Computed values

When Ge2 Mn1 Pd7 (I4/mmm) is calculated with r²SCAN, the largest spin moment within a sphere is 4.27 μB.
We ran r2SCAN+U on AlTiO3 (P1) and found that its largest spin moment within a sphere is 0.68 μB.